We ran r2SCAN+U on Li4PbMnO6 (C2) (remark: without scattering by spins) and found that its a-axis lattice thermal conductivity κ_lat at 300 K (r2SCAN+U, phonon BTE) is 2.81 W m-1 K-1, its κ_lat,b (300 K, BTE, r²SCAN+U) is 2.37 W m-1 K-1, its c-axis lattice thermal conductivity at 300 K from the Boltzmann transport equation with r2SCAN+U is 2.64 W m-1 K-1, its largest principal value of the r2SCAN+U BTE lattice thermal conductivity tensor at 300 K is 3.02 W m-1 K-1 and its average κL at 300 K without isotope scattering (r2SCAN+U, phonon BTE) is 2.52 W m-1 K-1.